Computed values

C₁₈H₂₆N₄O₁₀S₂ (P1̄, No. 2); HSE06; calculated band gap: 3.98 eV
CsCdZn₃As₃ (Pmm2, No. 25); HSE06; calculated band gap: 0.71 eV
Mg₃Te₂S (P3m1, No. 156); G0W0 with spin-orbit coupling; calculated band gap: 3.20 eV
cubic BAs (F-43m), at 6 GPa; r²SCAN+D4; calculated band gap: 1.33 eV [observed: BAs (cubic, F-43m) at ambient pressure: band gap = 1.81 eV]
WNb₂Si₂ (P4/mbm, No. 127); HSE06; calculated band gap: 0.00 eV
ScSnSbTe₄ (R3m, No. 160); SCAN+rVV10; calculated band gap: 0.40 eV
Sc₃InO₆ (Pcca, No. 54); HSE06; calculated band gap: 4.86 eV
ZrTiCu (I4mm, No. 107); GGA-PBEsol; calculated band gap: 0.00 eV